We ran AFQMC on cohesion (with the RPA's size correction) on chalcopyrite MgSnP2 and found that its AFQMC cohesive energy is 3.432 eV per atom and its relative correlation contribution to the cohesive energy is 47 %.